Computed values

- CaSiBr in No. 164: LDA average volume per atom 24 A^3/atom
- Ba4Ca2Al9 in R-3m: r²SCAN D_calc 3.54 g/cm³, formation energy with respect to competing phases 38 meV/atom, energy of cohesion 3.26 eV atom⁻¹, D(EF) 0.54 per eV per atom
- Cs2RbHgF5 in Pmc21: r²SCAN heat of formation -2.5 eV atom⁻¹
- Lu2S3 in No. 62: HSE06 net magnetization 0.0 Bohr magnetons per atom
- Zn2PBr, sheet, two layers, turned 180°, Br over P: r²SCAN (remark: doubtful) valence band maximum below the vacuum level 4.5 eV
- Mn7Li15SbO24 in No. 5: r2SCAN+U average volume per atom 9 A^3/atom
- LiAuO2H2 in No. 72: r²SCAN optical permittivity ε_opt 4.13
- NaTiS2 in R-3m: PET-OMAD-S (machine-learned potential) C44 39.44 GPa, Poisson's ratio (Voigt–Reuss–Hill average) 0.245, longitudinal wave velocity of the polycrystalline aggregate 6.014 km/s, transverse sound velocity vt of the polycrystalline aggregate 3.494 km/s, Debye temperature from elastic constants 444.2 K